Computed values

PtSbTe [P2_13, cubic] was studied in Meep, on r2SCAN+rVV10, where its WGP ER (λ = 193 nm) equals 16.9 dB and its wire-grid transmission for the passed polarisation at 193 nm equals 29 %.
Within Meep, on r2SCAN+rVV10, La3ZnO [Cmcm, orthorhombic] is found to have a WGP ER (λ = 193 nm) of 11.3 dB and a wire-grid transmission for the passed polarisation at 193 nm of 23 %.